First-principles data

Q: What does r2SCAN+rVV10 give for a (010)-oriented surface of Cs5Ba4Nb4O16 (cesium barium niobium oxide) in Cmcm (remark: perhaps lowered by a distortion)?
A: The γ_surf is 0.21 J/m².

Task: estimate the r2SCAN result for a (121)-oriented surface of intermetallic MgCuZn in Imma.
Answer: γ_surf 1.35 J/m²

Q: What does r2SCAN give for the (01-12) surface of Ga3AlO6 in R-3 (ending in 2 O over GaAl, 2 O and 2 Ga)?
A: The γ_surf is 1.78 J/m².

Q: What does r2SCAN give for a (110)-oriented surface of Ba2AgO3 (barium silver oxide) in Immm?
A: The γ_surf is 0.53 J/m².

Task: estimate the LDA result for a (11-20)-oriented surface of HgZn2S3 (mercury zinc sulfide) in P3m1 (3.9-Å-thick slab).
Answer: γ_surf 0.53 J/m²

Task: estimate the r2SCAN result for a (101)-oriented surface of tetragonal CdP2 (Cd (out of CdP) termination above P (out of CdP) and P).
Answer: γ_surf 0.73 J/m²

Q: What does r2SCAN give for a (101)-oriented surface of BaLa2ZnS5 (barium lanthanum zinc sulfide) in I4/mcm (half a plane of S termination above S and La)?
A: The γ_surf is 0.70 J/m².

Q: What does LDA give for a (110)-oriented surface of zinc-blende LiCl (15.4-Å-thick slab)?
A: The γ_surf is 0.33 J/m².